Simulation summary

Crystal	Space group	Functional	Mean phonon frequency (La) [cm-1]	Mean phonon frequency (Si) [cm-1]	Mean phonon frequency (N) [cm-1]
La₃Si₆N₁₁	P4bm, #100	DFT (r2SCAN)	137	531	594